First-principles data

baria (P63/mmc) by r2SCAN+rVV10 → cell volume V (4 atoms) 98.20 Å³, volume per atom 24.55 Å³
Heusler SnPd2Ti by vdW-DF3-opt2 → cell volume V 264.5 Å³, number of atoms in the cell 16, volume per atom 16.53 Å³